1. CoAs2 (P2_1/c): r2SCAN volume of the unit cell (Z = 4) 184.0 Å³
2. TlYSe2 (P6_3/mmc): PBEsol volume of the unit cell (8 atoms) 222.1 Å³